{"compound": "La3TiAs5", "space_group": "P63/mcm", "method": "r2SCAN", "computed band-gap energy [eV]": 0.0}
{"compound": "rutile OsO2", "system": "-4.5% biaxial strain parallel to (110), zero out-of-plane strain", "method": "PBE", "computed band-gap energy [eV]": 0.0}
{"compound": "AgAsO3", "space_group": "R-3", "method": "r²SCANh", "computed band-gap energy [eV]": 2.0}
{"compound": "BiCuF6", "space_group": "R-3", "method": "HSE06", "computed band-gap energy [eV]": 3.8}